Calculated properties

SrMg₆Si₂ (space group No. 123) was studied in DFT-r2SCAN, where its plasma frequency equals 4.72 eV, its rms Fermi velocity equals 8.10 ×10⁵ m/s, its resistivity times mean free path equals 18.7 ×10⁻¹⁶ Ω m², its lowest plasma frequency equals 4.48 eV, its highest plasma frequency equals 5.15 eV and its resistivity times mean free path along best axis equals 15.9 ×10⁻¹⁶ Ω m².
Within PET-OMat-S (machine-learned potential), Fe₆Co₂MnNi (space group No. 99) (P4mm order with 14% unlike pairs) is found to have an energy relative to the P4mm order with 0% unlike pairs of 2.624 meV/atom.
Within DFT-r2SCAN, La2Ni3 (space group Cmce) (remark: elastically unstable) is found to have an elastic constant (C11) of 121 GPa, an elastic constant (C12) of 71.3 GPa, an elastic constant (C13) of 67.8 GPa, an elastic constant (C22) of 97.0 GPa, an elastic constant (C23) of 83.1 GPa and an elastic constant (C33) of 102 GPa.
Within r2SCAN+rVV10, Fr₂Zn₂S₃ (space group No. 12) is found to have an electron mass (at 14° from a) of 0.21 m_e, an electron mass (along b) of 0.22 m_e and an electron mass (at 14° from the normal to the ab plane) of 0.34 m_e.
Within r2SCAN+rVV10 shifted to the HSE06 gap, Na₂AcPuTe₄ (space group No. 10) is found to have a refractive index at long wavelengths of 2.46, an electronic permittivity of 6.06, a refractive index at 589 nm of 2.73, a birefringence at long wavelengths of 0.176, a birefringence at 589 nm of 0.258 and an onset of direct absorption at 1 per μm of 2.05 eV.
Within DFT-r2SCAN, TiNiPdPt (space group No. 119) is found to have a computed band gap of 0.00 eV.
Li3N (space group P6/mmm) was studied in DFT-r2SCAN, where its nearest neighbours (Li–N) equals 1.93 Å and its nearest neighbours (Li–Li) equals 2.08 Å.
Electron transport in wurtzite beryllium sulfide was studied in HSE06 with spin–orbit coupling, where its highest power factor over relaxation time (with a coefficient of at least 100 microvolt per K, 300 K) equals 5.6 ×10¹⁰ W/(m K² s).